DFT results

formula	symmetry	functional	result
monoclinic ScZr4N	C2/c, no. 15	r²SCAN	cell volume V 488.2 Å³; number of atoms in the cell 24; volume per atom 20.34 Å³
tetragonal Nb2Co2SiGe	P-4m2, no. 115	MS-PBEl	unit cell volume 88.95 Å³; number of atoms in the cell 6
trigonal AgSbTeO6	P-31c, no. 163	r²SCAN	unit cell volume 248.2 Å³; number of formula units Z 2; volume per atom 13.79 Å³
wurtzite AlN	P63mc	LAK	unit cell volume (Z = 2) 41.88 Å³
monoclinic Ba2SrMg2As4	C2/m, no. 12	HSE	volume of the conventional unit cell (Z = 2) 511.7 Å³
tetragonal Tl4VSe4	I-42m, no. 121	r2SCAN+rVV10	unit cell volume (18 atoms) 610.6 Å³; volume per atom 33.92 Å³
tetragonal Ga2GeSe	I-42d, no. 122	r²SCAN	cell volume (16 atoms) 379.8 Å³; volume per atom 23.74 Å³
trigonal Cu3CdZn2Te6	P3m1, no. 156	GGA-PBEsol	conventional cell volume (12 atoms) 322.2 Å³; volume per atom 26.85 Å³